Calculated properties

At the r2SCAN shifted to the HSE06 gap level, N2RaTh (space group P63/mmc, No. 194) shows a calculated onset above band gap of 0.34 eV, an onset of direct absorption at 10 per μm of 2.37 eV, a direct absorption at 589 nm of 3.6 per μm and an efficiency of an ideal solar cell 0.5 μm thick by direct absorption of 23.2 %. According to r2SCAN+U, AgNiF3 (space group Pnma) has a highest phonon frequency of 514 cm-1, a mean phonon frequency of 225 cm-1, a Debye temperature of the mean phonon frequency of 431 K, a widest phonon gap of 11 cm-1, a zero point energy of 41.8 meV/atom and an isochoric specific heat at 298 K of 0.495 J/(g K). At the r2SCAN with HSE06 band edges level, the Sc vacancy (V_{Sc}) in B2InO6Sc (space group R-3, No. 148) shows a zero phonon line (electron capture at charge -2) of 3.28 eV, a relaxation energy (electron capture at charge -2) of 1.25 eV, a mean phonon energy (electron capture at charge -2) of 92 meV, a lower bound on the Huang Rhys factor (electron capture at charge -2) of 13.6, a classical barrier to nonradiative capture (electron capture at charge -2) of 0.82 eV and an emission peak if radiative (electron capture at charge -2) of 2.03 eV. At the r2SCAN+rVV10 level, amorphous 21.9In2O3-38.7MgO-32.3ZnO-7.1Ga2O3 (mol%) (remark: a learned potential made the glass; this method failed its lab check; its conductivities tend to be low) shows a Allen-Feldman thermal conductivity (600 K) of 0.928 W/(m K). At the HSE06 level, ZnC2O4 (space group P21/c) shows a calculated band gap of 5.1 eV. According to PBEsol, LiYbAg2P2 (space group P-3m1) has a lowest optical phonon at the zone centre (negative if imaginary) of 76.36 cm⁻¹. According to HSE06, an Al dopant on a Fe site (Al_{Fe}) in FeNZr3 (space group Cmcm, No. 63) (1 out of 6) has a density of states within about 0.4 eV of the Fermi level of 0.447 states/eV per atom. At the r2SCAN with HSE06 band edges level, a Li dopant on a Zn site (Li_{Zn}) in LaOPZn (space group P4/nmm, No. 129) shows a transition level above valence band (0/-1) of 0.02 eV and a transition level below conduction band (0/-1) of 1.42 eV. According to r2SCAN, Ag4F2O (space group I4/mmm, No. 139) (remark: elastically unstable) has an elastic constant (C11) of 78.0 GPa, an elastic constant (C12) of 62.1 GPa, an elastic constant (C13) of 56.7 GPa, an elastic constant (C33) of 103 GPa, an elastic constant (C44) of -3.1 GPa and an elastic constant (C66) of 0.8 GPa. At the r2SCAN level, ordered Zr1.5Ti0.5Cu (space group P4mm, No. 99) shows a shear modulus of 49.0 GPa, a Young's modulus of 129 GPa, a Poisson ratio of 0.32, a density of 6.80 g/cm³, a hydrostatic bulk modulus of 117 GPa and a universal anisotropy index of 0.44. According to r2SCAN+U, Ga2NiO6V (space group C2/c, No. 15) has a bulk modulus of 176 GPa. At the r2SCAN level, D022-Al3Mg (space group I4/mmm, No. 139) shows an interband ε2 (3 eV) of 7.3 and an interband ε2 (5 eV) of 1.3. According to r2SCAN+U, CsFe(HPO4)F2 (space group C2221) has an elastic constant (C11) of 90.1 GPa, an elastic constant (C12) of 30.8 GPa, an elastic constant (C13) of 32.6 GPa, an elastic constant (C22) of 68.7 GPa, an elastic constant (C23) of 33.9 GPa and an elastic constant (C33) of 101 GPa. At the HSE06 level, RhW (space group Pmma, No. 51) shows a lowest optical phonon at the zone centre (negative if imaginary) of 31.75 cm⁻¹. According to PBEsol, Co2Si2Zr (space group I4/mmm, No. 139) has a highest zone-centre line's slope with pressure of 5.00 cm⁻¹ per GPa, a highest zone-centre line's Grüneisen parameter of 1.94, a highest Raman-active line's slope with pressure of 5.00 cm⁻¹ per GPa, a least Grüneisen parameter of a zone-centre line above 50 cm⁻¹ of 1.21, a bulk modulus under hydrostatic pressure of 200 GPa and a highest vibration at Γ, without the longitudinal shift of 514 cm⁻¹. According to r2SCAN, GaGe6La2 (space group C2/m, No. 12) has a volume of 22 Å³/atom. According to r2SCAN+rVV10, Br3ClKOV (space group P1, No. 1) has a lowest optical phonon at the zone centre (negative if imaginary) of 66.37 cm⁻¹.